Sn3Se3S (P21/m), sheet, 1 layer | r2SCAN+rVV10 | cleavage energy Ecl: 0.49 J/m²
SnS2 (R-3m), sheet, 3 layers | r2SCAN+rVV10 | cleavage energy Ecl: 0.28 J/m²
ZrSn2Se6 (P-31m), sheet, 1 layer | rVV10 | cleavage energy Ecl: 0.36 J/m²
W2S3Te (C2/m), sheet, 3 layers | r2SCAN+D3(BJ) | cleavage energy Ecl: 0.49 J/m²
NbMoS3Se (Pm), sheet, 4 layers | r2SCAN+D3(BJ) | cleavage energy Ecl: 0.52 J/m²
In3GaSe3S (Pmc21), sheet, 1 layer | r2SCAN+D3(BJ) | cleavage energy Ecl: 0.26 J/m²
MoReS3Te (Pm), sheet, 1 layer | r2SCAN+D3(BJ) | cleavage energy Ecl: 0.49 J/m²
tetragonal antiperovskite Li2HOCl, sheet, 1 layer | SevenNet-l3i5+D3(BJ) (machine-learned potential) | cleavage energy Ecl: 0.65 J/m²
Ge2SeTe (Pmc21), sheet, 2 layers | rev-vdW-DF2 (remark: doubtful: the cells may differ in a second way, such as a distortion that only some of them made, so their differences needn't come from the stated change) | cleavage energy Ecl: 0.44 J/m²
CrSb3S8 (R-3m), sheet, 1 layer | r2SCAN+rVV10 | cleavage energy Ecl: 0.29 J/m²
SbAsTe3 (Pnma), sheet, 1 layer | HSE06+D3 | cleavage energy Ecl: 0.28 J/m²
VSe2 (P-6m2), sheet, 1 layer | r2SCAN+D3(BJ) | cleavage energy Ecl: 0.43 J/m²
W4MoS6Te4 (Cm), sheet, 1 layer | r2SCAN+D3(BJ) | cleavage energy Ecl: 0.43 J/m²
Sb2SeTe2 (P-1), sheet, 1 layer | rVV10 | cleavage energy Ecl: 0.43 J/m²
B2NAs (C2), sheet, 2 layers | r2SCAN+D3(BJ) | cleavage energy Ecl: 0.29 J/m²